r2SCAN gives monoclinic YNiZn11 in C2/m, #12 a V/N of 14.7 Å³ per atom.
MACE-MPA-0 (machine-learned potential) predicts that orthorhombic KTlCdSnTe4 in I222, #23 has a V/N of 36.4 Å³ per atom.
r2SCAN+rVV10 shifted to the HSE06 gap gives tetragonal RbIn4Br5 in I4/m, #87 a static index of refraction (electronic only) of 2.26, an optical permittivity ε_opt of 5.11, a refractive index at 589 nm of 2.53, a static electronic birefringence of 0.040, a birefringence at 589 nm of 0.119 and an energy at which direct absorption first reaches 1 per micrometre of 2.26 eV.
r2SCAN with HSE06 band edges predicts that a V_Ge center in triclinic MgGe2O5 in P-1, #2 (Wyckoff 2i, at 0.31 0.68 0.76 in direct coordinates) (remark: further charges may be stable) has a 0–0 transition energy for hole capture starting from charge state -3 of 2.35 eV, a Franck-Condon shift d_FC for capture of a hole by a center of charge -3 of 0.85 eV and an emission peak energy for radiative hole capture in charge state -3 of 1.49 eV.
r2SCAN gives orthorhombic Sc3Ag in Immm, #71 a (ρλ)_max (worst transport axis) of 20.8 ×10⁻¹⁶ Ω m².
MACE-MPA-0 (machine-learned potential) gives tetragonal In5GaP2As4 in P4mm, #99 (P = 3 GPa) a V/N of 21.2 Å³ per atom.
PET-OMat-S (machine-learned potential) predicts that monoclinic Au3Sn6BiSb2 in C2/m, #12 (+1.5% strain applied along the [001] axis) has a lowest ω_opt(Γ) (< 0 if imaginary) of 44.11 cm^-1.
CAM-B3LYP gives orthorhombic ScLuTe3 in Cmc21, #36 a calculated direct gap E_g,dir of 3.797 eV.